Computed values

[r²SCAN] Y2RhPtAl4 (space group Amm2): interband ε2 (3 eV) = 11, interband ε2 (5 eV) = 8.5
[r²SCAN+rVV10] La6FeBi2 (space group Fm-3m): interband ε2 (0.5 eV) = 81, interband ε2 (0.75 eV) = 50, interband ε2 (1 eV) = 38, interband ε2 (1.25 eV) = 26, interband ε2 (1.5 eV) = 15, interband ε2 (2 eV) = 19
[r²SCAN+rVV10] BiInSe2 (space group R-3m): interband ε2 (3 eV) = 20, interband ε2 (5 eV) = 3.6
[r²SCAN] LaMgAu4In2 (space group R-3m): interband ε2 (0.5 eV) = 79, interband ε2 (0.75 eV) = 60, interband ε2 (1 eV) = 46, interband ε2 (1.25 eV) = 36, interband ε2 (1.5 eV) = 24, interband ε2 (2 eV) = 18
[r²SCAN] Pd6Ag5Sn (space group P2/m): interband ε2 (0.5 eV) = 72, interband ε2 (0.75 eV) = 36, interband ε2 (1 eV) = 26, interband ε2 (1.25 eV) = 23, interband ε2 (1.5 eV) = 21, interband ε2 (2 eV) = 15
[r²SCAN] LaYPdAg (space group F-43m): interband ε2 (3 eV) = 8.7, interband ε2 (5 eV) = 7.1
[r²SCAN+rVV10] NiTe (space group R-3m): interband ε2 (0.5 eV) = 26, interband ε2 (0.75 eV) = 45, interband ε2 (1 eV) = 35, interband ε2 (1.25 eV) = 25, interband ε2 (1.5 eV) = 21, interband ε2 (2 eV) = 11
[r²SCAN] Zr2Ru5ZnB2 (space group P4/mbm): interband ε2 (0.5 eV) = 58, interband ε2 (0.75 eV) = 36, interband ε2 (1 eV) = 33, interband ε2 (1.25 eV) = 30, interband ε2 (1.5 eV) = 24, interband ε2 (2 eV) = 19
[r²SCAN] MgAg3Au4 (space group I4/mmm): interband ε2 (0.5 eV) = 67, interband ε2 (0.75 eV) = 23, interband ε2 (1 eV) = 12, interband ε2 (1.25 eV) = 8.1, interband ε2 (1.5 eV) = 7.2, interband ε2 (2 eV) = 5.0
[r²SCAN] Ta4MoMn (space group P4/mmm): interband ε2 (0.5 eV) = 51, interband ε2 (0.75 eV) = 34, interband ε2 (1 eV) = 26, interband ε2 (1.25 eV) = 32, interband ε2 (1.5 eV) = 36, interband ε2 (2 eV) = 29
[r²SCAN] Ni5Si3 (space group I4cm): interband ε2 (3 eV) = 9.8, interband ε2 (5 eV) = 9.3
[r²SCAN] HfZr2AgN (space group P4/mmm): interband ε2 (0.5 eV) = 1.7, interband ε2 (0.75 eV) = 13, interband ε2 (1 eV) = 27, interband ε2 (1.25 eV) = 22, interband ε2 (1.5 eV) = 20, interband ε2 (2 eV) = 20
[r²SCAN] CaPt (space group P6_3/mmc): interband ε2 (0.5 eV) = 12, interband ε2 (0.75 eV) = 5.5, interband ε2 (1 eV) = 5.1, interband ε2 (1.25 eV) = 5.4, interband ε2 (1.5 eV) = 5.4, interband ε2 (2 eV) = 4.6
[r²SCAN] BaAg5 (space group F-43m): interband ε2 (0.5 eV) = 78, interband ε2 (0.75 eV) = 38, interband ε2 (1 eV) = 29, interband ε2 (1.25 eV) = 23, interband ε2 (1.5 eV) = 17, interband ε2 (2 eV) = 12
[r²SCAN] MoRh6Pt2 (space group C2/m): interband ε2 (0.5 eV) = 239, interband ε2 (0.75 eV) = 144, interband ε2 (1 eV) = 100, interband ε2 (1.25 eV) = 72, interband ε2 (1.5 eV) = 60, interband ε2 (2 eV) = 37
[r²SCAN] ScZr2 (space group C2/m): interband ε2 (3 eV) = 14, interband ε2 (5 eV) = 7.1
[r²SCAN] ZnIn2Ga8 (space group P4/mmm): interband ε2 (3 eV) = 7.5, interband ε2 (5 eV) = 1.9
[r²SCAN] Pd5Bi3 (space group Cmcm): interband ε2 (3 eV) = 13, interband ε2 (5 eV) = 7.3
[r²SCAN] TiV2Sn (space group P42/mmc): interband ε2 (0.5 eV) = 52, interband ε2 (0.75 eV) = 37, interband ε2 (1 eV) = 35, interband ε2 (1.25 eV) = 32, interband ε2 (1.5 eV) = 28, interband ε2 (2 eV) = 23
[r²SCAN+rVV10] BaSr3Pt (space group I4mm): interband ε2 (0.5 eV) = 43, interband ε2 (0.75 eV) = 39, interband ε2 (1 eV) = 33, interband ε2 (1.25 eV) = 23, interband ε2 (1.5 eV) = 17, interband ε2 (2 eV) = 8.0
[r²SCAN] Ca3Ag2Au (space group Cmmm): interband ε2 (3 eV) = 4.2, interband ε2 (5 eV) = 3.6
[r²SCAN] Nb5N6 (space group P6_3/mcm): interband ε2 (0.5 eV) = 25, interband ε2 (0.75 eV) = 13, interband ε2 (1 eV) = 14, interband ε2 (1.25 eV) = 22, interband ε2 (1.5 eV) = 22, interband ε2 (2 eV) = 18
[r²SCAN] AuZn11In (space group C2/m): interband ε2 (0.5 eV) = 164, interband ε2 (0.75 eV) = 120, interband ε2 (1 eV) = 89, interband ε2 (1.25 eV) = 60, interband ε2 (1.5 eV) = 47, interband ε2 (2 eV) = 26
[r²SCAN] Fe2RuZnN (space group P4/mmm): interband ε2 (0.5 eV) = 50, interband ε2 (0.75 eV) = 30, interband ε2 (1 eV) = 30, interband ε2 (1.25 eV) = 30, interband ε2 (1.5 eV) = 27, interband ε2 (2 eV) = 21